Calculated properties

Mg2InTaO6 (R3)
functional: DFT (r2SCAN)
strongest Raman line: 280 cm-1
strongest Raman line percent of area: 14
strongest Raman line efficiency: 42 ×10⁻⁹ per cm per sr
total Raman efficiency: 310 ×10⁻⁹ per cm per sr
mean electronic permittivity: 3.96

ScInSe3 (Cmc21)
functional: r²SCAN+rVV10 and r²SCAN
strongest Raman line: 109 cm-1
strongest Raman line percent of area: 24
strongest Raman line efficiency: 3600 ×10⁻⁹ per cm per sr
total Raman efficiency: 15000 ×10⁻⁹ per cm per sr
mean electronic permittivity: 8.12